Computed values

Crystal & Symmetry & Theory & Result \\
\hline
RbKZnSe & #216 & hybrid DFT (HSE06) & unit cell volume 537.2 Å³; number of atoms in the cell 16 \\
BaTeS2 & #99 & DFT-PBEsol & unit cell volume (4 atoms) 108.9 Å³; volume per atom 27.22 Å³ \\
Mg12As6BiP & R-3m & PET-OMAD-S (machine-learned potential) & unit cell volume (hexagonal axes, Z = 3) 1438 Å³ \\
Nb5Ge & #189 & DFT-PBEsol & unit cell volume 103.9 Å³; number of formula units Z 1; volume per atom 17.32 Å³ \\
Sr2LaO3 & I4/mmm & DFT-PBEsol & unit cell volume 199.4 Å³; number of atoms in the cell 12 \\
tantalum phosphide & #225 & DFT-PBEsol & unit cell volume (8 atoms) 126.2 Å³ \\
EuBN2 & R-3c & DFT (r2SCAN) & unit cell volume (hexagonal axes) 856.8 Å³; number of atoms in the cell 72; volume per atom 11.90 Å³ \\
In2SbAs & #156 & RPBE & unit cell volume 275.5 Å³; number of formula units Z 2 \\
tetracyanoethylene & #215 & rVV10 & unit cell volume 132.2 Å³; number of formula units Z 2; volume per atom 6.612 Å³ \\
La2SF4 & #166 & DFT (r2SCAN) & unit cell volume (hexagonal axes, Z = 3) 340.0 Å³ \\
Ta2WNb & #216 & TM & unit cell volume (16 atoms) 276.0 Å³; volume per atom 17.25 Å³ \\
In2AlP2As & #156 & DFT-PBEsol & unit cell volume 294.3 Å³; number of atoms in the cell 12 \\
TiVMo2O6 & #146 & r²SCAN+U+rVV10 & unit cell volume (hexagonal axes, Z = 3) 332.7 Å³ \\
HfCoNi2 & #123 & DFT (r2SCAN) & unit cell volume (Z = 1) 50.32 Å³ \\
Ba2Se3S & Pc & MACE-MPA-0+D3(BJ) (machine-learned potential) & unit cell volume 383.8 Å³; number of formula units Z 2 \\
ZrMoN2 & P-3m1 & DFT-PBE & unit cell volume 44.65 Å³; number of atoms in the cell 4 \\